compound & symmetry & method & result \\
\hline
ZnMo2O4 & Fd-3m & r2SCAN+U & unit cell volume 673.1 Å³; number of atoms in the cell 56 \\
AgBaOBr & Pmma & DFT (PBE) & unit cell volume 492.0 Å³; number of atoms in the cell 16 \\
monoclinic LiBe$_5$NOF$_{12}$ & C2, #5 & r2SCAN+D3 & unit cell volume (Z = 4) 1455 Å³; volume per atom 18.19 Å³ \\
monoclinic ZrTaW$_2$C$_4$ & P2$_1$/m, #11 & DFT (PBEsol) & unit cell volume (16 atoms) 175.4 Å³; volume per atom 10.96 Å³ \\
trigonal Sb$_3$GaN$_4$ & P3m1, #156 & DFT (PBEsol) & unit cell volume 122.0 Å³; number of atoms in the cell 8 \\
monoclinic Zn$_2$Sn$_2$GeO$_8$ & C2/m, #12 & DFT (PBEsol) & unit cell volume 339.6 Å³; number of atoms in the cell 26; volume per atom 13.06 Å³ \\
orthorhombic HfTaTiO$_6$ & Imm2, #44 & r2SCAN meta-GGA & unit cell volume (Z = 2) 182.7 Å³; volume per atom 10.15 Å³ \\
orthorhombic MnCoAs & Pnma, #62 & r2SCAN meta-GGA & unit cell volume (Z = 4) 159.4 Å³; volume per atom 13.28 Å³ \\
Au2AsPSe8 & C2 & r2SCAN+D3(BJ) & unit cell volume 630.9 Å³; number of formula units Z 2 \\
tetragonal ScHfIr$_2$ & P4/mmm, #123 & DFT (PBEsol) & unit cell volume 66.77 Å³; number of formula units Z 1 \\
rhombohedral ReTiS$_4$ & R3m, #160 & rev-vdW-DF2 & unit cell volume (hexagonal axes) 322.3 Å³; number of atoms in the cell 18 \\
sodium lithium zinc selenide (NaLiZnSe2) & Cm, no. 8 & LDA+U & unit cell volume (Z = 2) 193.4 Å³ \\